{"formula": "NaHSe", "sg": "Cc", "xc": "r2SCAN", "energy relative to competing phases [meV per atom]": 5}
{"formula": "CsCuMgSe2", "sg": "I-4m2", "xc": "PBE", "energy relative to competing phases [meV per atom]": -42}
{"formula": "potassium platinum antimonide (K₄Pt₃Sb₂)", "sg": "P-3m1", "xc": "r2SCAN+rVV10", "energy relative to competing phases [meV per atom]": 7}
{"formula": "lithium indium phosphide (Li₃InP₂)", "sg": "I-42d", "xc": "r2SCAN", "energy relative to competing phases [meV per atom]": -54}
{"formula": "BiICl₂", "sg": "P-1", "xc": "vdW-DF3-opt2", "energy relative to competing phases [meV per atom]": 17}
{"formula": "CaGaSiH", "sg": "P3m1", "xc": "PBE", "energy relative to competing phases [meV per atom]": 32, "crystal binding energy relative to isolated atoms [eV atom⁻¹]": 3.22}
{"formula": "BiTaOF₆", "sg": "P2₁", "xc": "r2SCAN", "energy relative to competing phases [meV per atom]": 25, "crystal binding energy relative to isolated atoms [eV atom⁻¹]": 5.07}
{"formula": "Mg₅N₂TeCl₂", "sg": "I4/mmm", "xc": "r2SCAN+rVV10", "energy relative to competing phases [meV per atom]": 92}